{"compound": "M-Nb2O5", "system": "uniaxial strain ∥ [110]: -2%", "method": "hybrid DFT (HSE06)", "a-axis length [Å]": 20.22, "unit-cell edge length c [Å]": 3.807, "crystallographic density D_x [g/cm³]": 4.540, "mean nearest-neighbour distance [Å]": 1.843, "distance from oxygen to the closest atom in its first coordination shell [Å]": 1.749, "distance from oxygen to the furthest atom in its first coordination sphere [Å]": 2.014, "observed": "unstrained Nb2O5 (M, I4/mmm): a = 20.44, c = 3.832 Å (X-ray powder diffraction), density 4.4 g/cm³ (X-ray density)"}
{"compound": "tetragonal Sc2HfCu", "space_group": "P4/mmm", "method": "hybrid DFT (HSE06)", "average DOS within approximately ±0.2 eV of the Fermi level [states/eV per atom]": 0.887, "Fermi velocity averaged over the Fermi surface [10⁵ m/s]": 3.049}
{"compound": "monoclinic NiVO4", "space_group": "P2/c", "system": "uniaxial strain ∥ [010]: -2.25%", "method": "DFT (r2SCAN)", "a-axis length [Å]": 4.351, "b lattice parameter [Å]": 5.253, "unit-cell edge length c [Å]": 4.821, "crystallographic density D_x [g/cm³]": 5.235, "mean nearest-neighbour distance [Å]": 1.821, "distance from nickel to the closest atom in its first coordination shell [Å]": 1.883}
{"compound": "U2CuNiP4", "space_group": "P-4m2", "system": "1 + 1 superlattice", "method": "DFT (PBEsol)", "average DOS within approximately ±0.4 eV of the Fermi level [states/eV per atom]": 1.301, "degree of spin polarisation around E_F [%]": 62.38, "maximum spin magnetic moment on a single atom [μ_B]": 1.366}
{"compound": "Ta2Mo3", "space_group": "P4/mmm", "method": "DFT (r2SCAN)", "bare Drude plasma energy [eV]": 7.36, "smallest eigenvalue of the unscreened plasma frequency tensor [eV]": 6.96, "lowest plasmon energy [eV]": 11.47, "LSPR quality factor −ε′/ε″ (λ = 633 nm)": 0.14, "solar absorptance at zero transmittance [%]": 34, "luminous transmittance T_lum for a 10 nm thin film [%]": 21}
{"compound": "melt-quenched amorphous yttrium silicon oxynitride (Y0.92Si0.08O1.278N0.174)", "method": "DFT (r2SCAN)", "remark": "a learned potential made the glass", "static dielectric constant": 18.6}
{"compound": "F-43m CdTe(110) on Cmc21 BaMgF4(010)", "method": "r²SCAN+rVV10 with HSE06 band edges", "ΔE_v (film relative to the substrate) [eV]": 4.78, "ΔE_c (film relative to the substrate) [eV]": -3.39}
{"compound": "ScUF6", "space_group": "Fm-3m", "method": "r²SCAN+U", "DOS effective mass m_d* of the conduction band [m0]": 6.1, "N_C (300 K) [per cm³]": 3.8e+20, "spacing of the two lowest conduction bands in the spin channel of the CBM [eV]": 0.00, "energy separation to the opposite-spin conduction band minimum [eV]": 0.13, "DOS effective mass m*_DOS (holes) [m0]": 41, "effective density of states in the valence band at 300 K [per cm³]": 6.5e+21}
{"compound": "tetragonal SrSiAs2", "space_group": "I-42d", "method": "HSE06+D3", "atomic volume [Å³/atom]": 24}
{"compound": "trigonal Hg2Zn4S3Se3", "space_group": "P3m1", "system": "uniaxial strain ∥ [0001]: +2%", "method": "hybrid DFT (HSE06)", "average Poisson strain [%]": -0.542}
{"compound": "hexagonal Pd3Bi2", "space_group": "P-6m2", "method": "DFT (LDA)", "K_0 [GPa]": 126}
{"compound": "Li2ZnSnS4", "space_group": "Pc", "system": "(010) surface", "method": "DFT (r2SCAN)", "surface formation energy [J/m2]": 0.4}
{"compound": "SrMg4Au5", "space_group": "P4/mmm", "method": "DFT (r2SCAN)", "main component V_zz of the EFG tensor at Sr [×10²¹ V/m²]": -8.03, "EFG asymmetry parameter η at the Sr site": 0.00, "absolute value of eQV_zz/h at the strontium nucleus [MHz]": 59.2, "highest pure quadrupole resonance frequency of strontium [MHz]": 9.87}
{"compound": "Ta4AlGe", "space_group": "I422", "method": "DFT (PBEsol)", "enthalpy of formation [eV/atom]": -0.3}
{"compound": "cubic ErMnNi4", "space_group": "F-43m", "method": "DFT (r2SCAN)", "lightness in the CIE L*a*b* color space": 84, "redness (a*)": 0.00, "b* coordinate in CIELAB colour space": 8, "C*_ab": 9}
{"compound": "monoclinic FeCr2Te4", "space_group": "C2/m", "system": "neutral V_Cr defect, Cr-rich limit", "method": "DFT (r2SCAN)", "E_f (unrelaxed) [eV]": 1.54}
{"compound": "orthorhombic BiMgO3", "space_group": "Pnma", "method": "DFT (r2SCAN)", "average atomic basin volume of bismuth from Bader analysis [Å³]": 15.0, "average atomic basin volume of magnesium from Bader analysis [Å³]": 4.6, "average atomic basin volume of oxygen from Bader analysis [Å³]": 13.3}
{"compound": "orthorhombic K3WS4", "space_group": "Pnma", "method": "DFT (r2SCAN)", "maximum magnetic moment on an individual atom [μ_B]": 0.44, "μ_0M_s [T]": 0.00, "E(lowest non-FM order) − E(FM) [meV per magnetic atom]": -2}
{"compound": "monoclinic Na3Pm2YSe6", "space_group": "C2/m", "method": "r²SCAN+rVV10", "remark": "4f levels left out", "energy above the convex hull [meV/atom]": 2, "crystallographic density D_x [g/cm³]": 4.90}
{"compound": "orthorhombic CoZnSn", "space_group": "Pnma", "system": "recoil-free γ-ray resonance absorption by tin-119", "method": "DFT (r2SCAN)", "Sn isomer shift δ (vs. CaSnO3 or SnO2) [mm/s]": 1.74, "ΔE_Q(Sn) [mm/s]": -2.05, "main component V_zz of the EFG tensor at Sn [×10²¹ V/m²]": 23.1, "EFG asymmetry parameter η at the Sn site": 0.68}
{"compound": "tetragonal C10H4Cl4O2", "space_group": "I41/a", "method": "r²SCAN+rVV10", "main component V_zz of the EFG tensor at O [×10²¹ V/m²]": 16.8, "EFG asymmetry parameter η at the O site": 0.92, "absolute value of eQV_zz/h at the oxygen nucleus [MHz]": 10.4, "highest pure quadrupole resonance frequency of oxygen [MHz]": 2.78}
{"compound": "Sc4Co2NiIr", "space_group": "R-3m", "method": "DFT (r2SCAN)", "main component V_zz of the EFG tensor at Co [×10²¹ V/m²]": -0.25, "EFG asymmetry parameter η at the Co site": 0.00, "absolute value of eQV_zz/h at the cobalt nucleus [MHz]": 2.56, "highest pure quadrupole resonance frequency of cobalt [MHz]": 0.548, "main component V_zz of the EFG tensor at Ni [×10²¹ V/m²]": -0.05, "EFG asymmetry parameter η at the Ni site": 0.00}
{"compound": "monoclinic ordered AuTe0.5S0.5", "space_group": "Cm", "method": "HSE06+SOC", "intrinsic conductivity per unit relaxation time (σ/τ) at T = 300 K [×10¹⁸ per Ω m s]": 5.1, "intrinsic conductivity per unit relaxation time (σ/τ) at T = 600 K [×10¹⁸ per Ω m s]": 9.2, "intrinsic conductivity per unit relaxation time (σ/τ) at T = 900 K [×10¹⁸ per Ω m s]": 15}
{"compound": "triclinic Li3B7O12", "space_group": "P-1", "method": "DFT (r2SCAN)", "effective hole mass at 44 degrees from the direction perpendicular to the a–c plane [m0]": 3.4, "m_h* (33° from a) [m0]": 11}